First-principles data

We ran rev-vdW-DF2 on SrSnO2 (#11) and found that its conventional cell volume (Z = 2) is 149.7 Å³ and its volume per atom is 18.71 Å³. When CdHgSTe (#156) is calculated with Stillinger-Weber (force field), the volume of the unit cell is 116.5 Å³ and the number of atoms in the cell is 4. We ran DFT (PBEsol) on Ti3GeO8 (#12) and found that its unit cell volume (Z = 2) is 242.8 Å³. We ran PET-OMat-S (machine-learned potential) on Ti4V2Ge5 (Ibam) and found that its volume of the conventional unit cell is 675.2 Å³ and its number of formula units Z is 4.